Simulation summary

- HfMnGa2 (space group P4/mmm, #123): r2SCAN formation energy relative to the convex hull 51 meV per atom, cohesive energy E_c 4.20 eV per atom, total density of states (TDOS) at E_F 0.36 per eV per atom, γ_bare 3.40 mJ/(mol K²), calculated density 9.44 g/cm^3, SOC-corrected formation energy -0.378 eV per atom
- YNi6Ge4 (space group P-6m2, #187): r2SCAN formation energy relative to the convex hull 7 meV per atom, cohesive energy E_c 4.79 eV per atom, total density of states (TDOS) at E_F 0.57 per eV per atom, γ_bare 14.7 mJ/(mol K²), calculated density 8.21 g/cm^3
- Nb10Ge7 (space group P-3m1): r2SCAN formation energy relative to the convex hull 5 meV per atom, cohesive energy E_c 5.90 eV per atom, total density of states (TDOS) at E_F 0.44 per eV per atom, γ_bare 17.5 mJ/(mol K²), calculated density 8.39 g/cm^3
- LaNi2Ga5 (space group Immm, #71): r2SCAN formation energy relative to the convex hull 7 meV per atom, cohesive energy E_c 4.00 eV per atom, total density of states (TDOS) at E_F 0.32 per eV per atom, γ_bare 6.08 mJ/(mol K²), calculated density 7.47 g/cm^3
- Ru2GeSi (space group P4/mmm): r2SCAN formation energy relative to the convex hull 42 meV per atom, cohesive energy E_c 5.71 eV per atom, total density of states (TDOS) at E_F 0.15 per eV per atom, γ_bare 1.40 mJ/(mol K²), calculated density 9.67 g/cm^3
- GdSnGe (space group Cmcm, #63): r2SCAN formation energy relative to the convex hull 0.0 meV per atom, cohesive energy E_c 4.37 eV per atom, total density of states (TDOS) at E_F 0.42 per eV per atom, γ_bare 2.97 mJ/(mol K²), calculated density 7.90 g/cm^3, SOC-corrected formation energy -0.655 eV per atom
- Pd2ZnIn4 (space group R-3m, #166): r2SCAN formation energy relative to the convex hull 79 meV per atom, cohesive energy E_c 3.11 eV per atom, total density of states (TDOS) at E_F 0.39 per eV per atom, γ_bare 6.44 mJ/(mol K²), calculated density 8.19 g/cm^3
- Au7Bi2 (space group R-3m): r2SCAN formation energy relative to the convex hull 47 meV per atom, cohesive energy E_c 3.13 eV per atom, total density of states (TDOS) at E_F 0.18 per eV per atom, γ_bare 3.87 mJ/(mol K²), calculated density 15.66 g/cm^3, SOC-corrected formation energy 0.063 eV per atom
- Zr2Pd9In (space group I4mm, #107): r2SCAN formation energy relative to the convex hull 39 meV per atom, cohesive energy E_c 4.94 eV per atom, total density of states (TDOS) at E_F 0.40 per eV per atom, γ_bare 11.3 mJ/(mol K²), calculated density 10.83 g/cm^3
- V5B2P (space group I4/mcm, #140): r2SCAN formation energy relative to the convex hull 0.0 meV per atom, cohesive energy E_c 5.82 eV per atom, total density of states (TDOS) at E_F 0.26 per eV per atom, γ_bare 4.88 mJ/(mol K²), calculated density 5.94 g/cm^3
- Sc3MgIn4 (space group I4/mmm, #139): r2SCAN formation energy relative to the convex hull 23 meV per atom, cohesive energy E_c 3.40 eV per atom, total density of states (TDOS) at E_F 0.47 per eV per atom, γ_bare 8.96 mJ/(mol K²), calculated density 5.80 g/cm^3
- Hf2Ni3CuIn2 (space group P3m1, #156): r2SCAN formation energy relative to the convex hull 33 meV per atom, cohesive energy E_c 4.79 eV per atom, total density of states (TDOS) at E_F 0.42 per eV per atom, γ_bare 7.92 mJ/(mol K²), calculated density 10.82 g/cm^3, SOC-corrected formation energy -0.368 eV per atom
- BaCuIn3 (space group I4mm, #107): r2SCAN formation energy relative to the convex hull 36 meV per atom, cohesive energy E_c 3.04 eV per atom, total density of states (TDOS) at E_F 0.40 per eV per atom, γ_bare 4.70 mJ/(mol K²), calculated density 6.86 g/cm^3
- La2Mg4FeRh (space group Amm2, #38): r2SCAN formation energy relative to the convex hull 122 meV per atom, cohesive energy E_c 3.29 eV per atom, total density of states (TDOS) at E_F 0.58 per eV per atom, γ_bare 10.88 mJ/(mol K²), calculated density 4.73 g/cm^3
- Sc5HfAl4 (space group P4/mmm, #123): r2SCAN formation energy relative to the convex hull 49 meV per atom, cohesive energy E_c 4.46 eV per atom, total density of states (TDOS) at E_F 0.63 per eV per atom, γ_bare 14.9 mJ/(mol K²), calculated density 4.24 g/cm^3, SOC-corrected formation energy -0.371 eV per atom
- La2AgIn (space group Fm-3m): r2SCAN formation energy relative to the convex hull 18 meV per atom, cohesive energy E_c 3.73 eV per atom, total density of states (TDOS) at E_F 0.83 per eV per atom, γ_bare 7.88 mJ/(mol K²), calculated density 6.96 g/cm^3
- Fr4RbBr4 (space group I4/m, #87): r²SCAN+rVV10 formation energy relative to the convex hull 71 meV per atom, total density of states (TDOS) at E_F 0.17 per eV per atom, γ_bare 3.60 mJ/(mol K²), calculated density 4.48 g/cm^3, SOC-corrected formation energy -1.711 eV per atom
- La2Pt12Ga7 (space group P-6, #174): r2SCAN formation energy relative to the convex hull 37 meV per atom, cohesive energy E_c 5.40 eV per atom, total density of states (TDOS) at E_F 0.36 per eV per atom, γ_bare 17.6 mJ/(mol K²), calculated density 14.4 g/cm^3, SOC-corrected formation energy -0.799 eV per atom
- Pd5AgSb (space group P4/mmm, #123): r2SCAN formation energy relative to the convex hull 45 meV per atom, cohesive energy E_c 3.94 eV per atom, total density of states (TDOS) at E_F 0.40 per eV per atom, γ_bare 6.65 mJ/(mol K²), calculated density 10.62 g/cm^3, SOC-corrected formation energy -0.231 eV per atom
- Sc4ZnC2S (space group P-6m2): r2SCAN formation energy relative to the convex hull 82 meV per atom, cohesive energy E_c 5.46 eV per atom, total density of states (TDOS) at E_F 0.18 per eV per atom, γ_bare 3.44 mJ/(mol K²), calculated density 3.85 g/cm^3
- Sc6Zn5Ge (space group Cmmm): r2SCAN formation energy relative to the convex hull 39 meV per atom, cohesive energy E_c 3.43 eV per atom, total density of states (TDOS) at E_F 0.77 per eV per atom, γ_bare 21.8 mJ/(mol K²), calculated density 5.03 g/cm^3
- Ba2Ag3Zn2 (space group C2/m, #12): r2SCAN formation energy relative to the convex hull 112 meV per atom, cohesive energy E_c 2.40 eV per atom, total density of states (TDOS) at E_F 0.65 per eV per atom, γ_bare 10.78 mJ/(mol K²), calculated density 6.48 g/cm^3
- Zr2Mn3Ni (space group R-3m, #166): r2SCAN formation energy relative to the convex hull 0.0 meV per atom, cohesive energy E_c 4.53 eV per atom, total density of states (TDOS) at E_F 0.55 per eV per atom, γ_bare 7.80 mJ/(mol K²), calculated density 7.03 g/cm^3
- YPd5Au2 (space group I4/mmm, #139): r2SCAN formation energy relative to the convex hull 17 meV per atom, cohesive energy E_c 4.43 eV per atom, total density of states (TDOS) at E_F 0.35 per eV per atom, γ_bare 6.56 mJ/(mol K²), calculated density 12.61 g/cm^3, SOC-corrected formation energy -0.494 eV per atom